We ran r2SCAN+U on monoclinic MnAsO₄ (P2₁/c) (at T = 600 K) and found that its lattice thermal conductivity is 2.0 W/(m K), its isotopically pure lattice thermal conductivity is 2.0 W/(m K), its lattice thermal conductivity in 100 nm grains is 1.9 W/(m K), its lattice thermal diffusivity is 0.65 mm²/s, its isochoric heat capacity is 3.10 MJ/(m³ K) and its heat capacity weighted anharmonic linewidth percent of frequency is 6.0.

When trigonal BaMnP₂O₈ (P-3) (at T = 300 K) is calculated with r2SCAN+U, the lattice thermal conductivity is 4.3 W/(m K), the isotopically pure lattice thermal conductivity is 4.3 W/(m K), the lattice thermal conductivity in 100 nm grains is 3.3 W/(m K), the lattice thermal diffusivity is 2.0 mm²/s, the isochoric heat capacity is 2.16 MJ/(m³ K) and the heat capacity weighted anharmonic linewidth percent of frequency is 1.9.

When Ba3Ga2N4 (Pnna) (at 300 K) is calculated with r²SCAN, the lattice thermal conductivity (a) is 1.6 W/(m K), the lattice thermal conductivity (b) is 3.1 W/(m K) and the lattice thermal conductivity (c) is 1.4 W/(m K).

When hexagonal V₂Ca₃O₃S₄ (P6₃) (at T = 600 K) is calculated with r²SCAN, the lattice thermal conductivity (a) is 0.85 W/(m K), the lattice thermal conductivity (b) is 0.85 W/(m K) and the lattice thermal conductivity (c) is 1.2 W/(m K).

When MgTa2S4 (Imm2) (at 300 K) is calculated with r²SCAN, the lattice thermal conductivity (a) is 21 W/(m K), the lattice thermal conductivity (b) is 5.9 W/(m K) and the lattice thermal conductivity (c) is 19 W/(m K).

When cubic Al₄CoZnO₈ (F-43m) (at T = 600 K) is calculated with r2SCAN+U, the lattice thermal conductivity is 13 W/(m K), the isotopically pure lattice thermal conductivity is 13 W/(m K), the lattice thermal conductivity in 100 nm grains is 8.8 W/(m K), the lattice thermal diffusivity is 3.2 mm²/s, the isochoric heat capacity is 3.93 MJ/(m³ K) and the heat capacity weighted anharmonic linewidth percent of frequency is 1.9.

When monoclinic NiMgF₅ (P2₁/c) (at T = 300 K) is calculated with r2SCAN+U, the lattice thermal conductivity (a) is 3.4 W/(m K), the lattice thermal conductivity (b) is 4.1 W/(m K) and the lattice thermal conductivity (c) is 2.8 W/(m K).

We ran r²SCAN on beta-SbO2 (C2/c) (at 300 K) and found that its lattice thermal conductivity (a) is 11 W/(m K), its lattice thermal conductivity (b) is 9.1 W/(m K) and its lattice thermal conductivity (c) is 12 W/(m K).

When trigonal Er₂O₂Se (P-3m1) (at T = 600 K) is calculated with r²SCAN, the lattice thermal conductivity (a) is 8.1 W/(m K), the lattice thermal conductivity (b) is 8.1 W/(m K) and the lattice thermal conductivity (c) is 5.0 W/(m K).

We ran r²SCAN on karrooite (MgTi2O5) (Cmcm) (at 300 K) and found that its lattice thermal conductivity (a) is 11 W/(m K), its lattice thermal conductivity (b) is 9.2 W/(m K) and its lattice thermal conductivity (c) is 9.7 W/(m K).

When orthorhombic AgYBaS₃ (Cmcm) (at T = 300 K) is calculated with r²SCAN, the lattice thermal conductivity is 2.0 W/(m K), the isotopically pure lattice thermal conductivity is 2.0 W/(m K), the lattice thermal conductivity in 100 nm grains is 1.5 W/(m K), the lattice thermal diffusivity is 1.2 mm²/s, the isochoric heat capacity is 1.60 MJ/(m³ K) and the heat capacity weighted anharmonic linewidth percent of frequency is 2.7.

When monoclinic CrGaInF₆ (C2) (at T = 300 K) is calculated with r2SCAN+U, the lattice thermal conductivity (a) is 0.82 W/(m K), the lattice thermal conductivity (b) is 0.94 W/(m K) and the lattice thermal conductivity (c) is 0.46 W/(m K).

We ran r²SCAN on tetragonal In₂Zn₅S₈ (I-4m2) (at T = 600 K) and found that its lattice thermal conductivity is 4.4 W/(m K), its isotopically pure lattice thermal conductivity is 4.5 W/(m K), its lattice thermal conductivity in 100 nm grains is 2.5 W/(m K), its lattice thermal diffusivity is 2.4 mm²/s, its isochoric heat capacity is 1.87 MJ/(m³ K) and its heat capacity weighted anharmonic linewidth percent of frequency is 3.7.

When monoclinic CoCaSi₂O₆ (C2/c) (at T = 600 K) is calculated with r2SCAN+U, the lattice thermal conductivity is 3.8 W/(m K), the isotopically pure lattice thermal conductivity is 3.8 W/(m K), the lattice thermal conductivity in 100 nm grains is 3.3 W/(m K), the lattice thermal diffusivity is 1.2 mm²/s, the isochoric heat capacity is 3.28 MJ/(m³ K) and the heat capacity weighted anharmonic linewidth percent of frequency is 3.2.

When tetragonal Au₂Sr₄BaO₈ (I4/mmm) (at T = 300 K) is calculated with r²SCAN, the lattice thermal conductivity is 4.1 W/(m K), the isotopically pure lattice thermal conductivity is 4.1 W/(m K), the lattice thermal conductivity in 100 nm grains is 3.0 W/(m K), the lattice thermal diffusivity is 1.8 mm²/s, the isochoric heat capacity is 2.26 MJ/(m³ K) and the heat capacity weighted anharmonic linewidth percent of frequency is 2.8.

We ran r2SCAN+rVV10 on DySI (Pmmn) (at 300 K) and found that its lattice thermal conductivity (a) is 3.4 W/(m K), its lattice thermal conductivity (b) is 2.9 W/(m K) and its lattice thermal conductivity (c) is 0.44 W/(m K).